- SrPdNpO6 (P-31c), 237Np Mössbauer spectrum: r²SCAN isomer shift (IS) at the Np site relative to NpAl2 -61 mm/s